Calculated properties

When Fe1 Ru1 Si4 (R-3m, no. 166) is calculated with PBE, the unit cell volume (hexagonal axes, 18 atoms) is 252.5 Å³.
When TaIr3Al2 (P4/mmm) is calculated with SOGGA, the cell volume is 84.05 Å³, the number of atoms in the cell is 6 and the volume per atom is 14.01 Å³.
We ran PBEsol on Mo1 Si6 W2 (C222, no. 21) and found that its cell volume V (Z = 2) is 239.9 Å³.
We ran r2SCAN on HfFe2Si2 (Pbcm) and found that its volume of the conventional unit cell is 263.0 Å³ and its number of atoms in the cell is 20.
We ran r2SCAN on La1 Mn1 Ni2 (P-4m2, no. 115) and found that its unit cell volume (80 atoms) is 1425 Å³.
We ran PET-OMAD-S (machine-learned potential) on B20 PtAl (P2_13, no. 198) and found that its unit cell volume is 115.2 Å³ and its number of formula units Z is 4.
When As1 Ga5 P4 (R3m, no. 160) is calculated with PBEsol, the unit cell volume (hexagonal axes) is 619.2 Å³ and the number of formula units Z is 3.
When alpha-KHF2 is calculated with HSEsol, the cell volume (16 atoms) is 210.4 Å³ and the volume per atom is 13.15 Å³.